{"formula": "Ga2In2P3As", "sg": "R3m", "case": "uniaxial [0001] strain of +1%", "xc": "PBEsol", "remark": "doubtful: the gap is so narrow that the bands may be crossed or inverted", "calculated smallest direct gap [eV]": 0.095}